Computed values

With r²SCAN+rVV10 shifted to the HSE06 gap, we obtain for C10H12CuN4O6 (space group P-1) a refractive index at long wavelengths of 1.69, an electronic permittivity of 2.86, a refractive index at 589 nm of 1.72, a birefringence at long wavelengths of 0.144, a birefringence at 589 nm of 0.156 and a Abbe number of 38.
Calculations on orthorhombic AgZr2F11 (space group Ibam) with r²SCAN shifted to the HSE06 gap yield a refractive index at long wavelengths of 1.65, an electronic permittivity of 2.71, a refractive index at 589 nm of 1.70, a birefringence at long wavelengths of 0.260, a birefringence at 589 nm of 0.315 and a Abbe number of 14.
Calculations on tetragonal Hf3Au4Sn4 (space group I-42m) with r²SCAN shifted to the HSE06 gap yield a refractive index at long wavelengths of 4.28, an electronic permittivity of 18.3, a refractive index at 589 nm of 5.80, a birefringence at long wavelengths of 0.028, a birefringence at 589 nm of 0.443 and an onset of direct absorption at 1 per μm of 1.32 eV.
With r²SCAN+rVV10 shifted to the HSE06 gap, we obtain for tetragonal FrLiTe (space group P4/nmm) a refractive index at long wavelengths of 2.21, an electronic permittivity of 4.87, a refractive index at 589 nm of 2.37, a birefringence at long wavelengths of 0.024, a birefringence at 589 nm of 0.040 and an onset of direct absorption at 1 per μm of 2.79 eV.
With r²SCAN shifted to the HSE06 gap, we obtain for hexagonal Sr5(PO4)3Cl (space group P6_3/m) a refractive index at long wavelengths of 1.67, an electronic permittivity of 2.80, a refractive index at 589 nm of 1.69, a birefringence at long wavelengths of 0.007, a birefringence at 589 nm of 0.007 and a Abbe number of 71. When it is measured, the refractive index is 1.65 (at 589 nm, along c).
Calculations on CsLiFe2Cl6 (space group P1) with r²SCAN+U+rVV10 shifted to the HSE06 gap yield a refractive index at long wavelengths of 1.67, an electronic permittivity of 2.80, a refractive index at 589 nm of 1.70, a birefringence at long wavelengths of 0.028, a birefringence at 589 nm of 0.031 and a Abbe number of 36.
With r²SCAN shifted to the HSE06 gap, we obtain for LaTa(PO4)2(SO4) (space group Cc) a refractive index at long wavelengths of 1.66, an electronic permittivity of 2.76, a refractive index at 589 nm of 1.69, a birefringence at long wavelengths of 0.018, a birefringence at 589 nm of 0.021 and a Abbe number of 38.
With r²SCAN shifted to the HSE06 gap, we obtain for monoclinic Rb3GaF6 (space group P2_1/c) a refractive index at long wavelengths of 1.43, an electronic permittivity of 2.04, a refractive index at 589 nm of 1.43, a birefringence at long wavelengths of 0.000, a birefringence at 589 nm of 0.000 and a Abbe number of 100.
Calculations on Fr2RbAmF6 (space group R-3m) with r²SCAN shifted to the HSE06 gap yield a refractive index at long wavelengths of 1.48, an electronic permittivity of 2.20, a refractive index at 589 nm of 1.49, a birefringence at long wavelengths of 0.006, a birefringence at 589 nm of 0.006 and a Abbe number of 89.
Calculations on Cu5FeO8 (space group F-43m) with r²SCAN+U shifted to the HSE06 gap yield a refractive index at long wavelengths of 3.87, an electronic permittivity of 15.0, a refractive index at 589 nm of 1.92, an onset of direct absorption at 1 per μm of 0.93 eV, a calculated onset above band gap of 0.26 eV and an onset of direct absorption at 10 per μm of 1.07 eV.
With r²SCAN shifted to the HSE06 gap, we obtain for orthorhombic PbLa3VO8 (space group Cmcm) a refractive index at long wavelengths of 2.09, an electronic permittivity of 4.38, a refractive index at 589 nm of 2.15, a birefringence at long wavelengths of 0.018, a birefringence at 589 nm of 0.026 and a Abbe number of 26.
With r²SCAN shifted to the HSE06 gap, we obtain for CsDy(SO4)2 (space group P-3) a refractive index at long wavelengths of 1.55, an electronic permittivity of 2.40, a refractive index at 589 nm of 1.56, a birefringence at long wavelengths of 0.013, a birefringence at 589 nm of 0.013 and a Abbe number of 71.
With r²SCAN+U shifted to the HSE06 gap, we obtain for trigonal MnSnWO6 (space group P-31c) a refractive index at long wavelengths of 2.20, an electronic permittivity of 4.83, a refractive index at 589 nm of 2.31, a birefringence at long wavelengths of 0.143, a birefringence at 589 nm of 0.164 and a Abbe number of 13.
Calculations on tetragonal Li2La2O2TeSe (space group P4mm) with r²SCAN shifted to the HSE06 gap yield a refractive index at long wavelengths of 2.33, an electronic permittivity of 5.43, a refractive index at 589 nm of 2.45, a birefringence at long wavelengths of 0.064, a birefringence at 589 nm of 0.078 and a Abbe number of 14.
With r²SCAN shifted to the HSE06 gap, we obtain for α-MgSO4 a refractive index at long wavelengths of 1.60, an electronic permittivity of 2.56, a refractive index at 589 nm of 1.61, a birefringence at long wavelengths of 0.019, a birefringence at 589 nm of 0.019 and a Abbe number of 92. Experimentally, it has a refractive index of 1.56 (orthorhombic, at 589 nm, single value).
Calculations on tetragonal CsCoBr4 (space group I4_122) with r²SCAN+U+rVV10 shifted to the HSE06 gap yield a refractive index at long wavelengths of 1.79, an electronic permittivity of 3.20, a refractive index at 589 nm of 2.06, a birefringence at long wavelengths of 0.039, a birefringence at 589 nm of 0.219 and an onset of direct absorption at 1 per μm of 2.30 eV.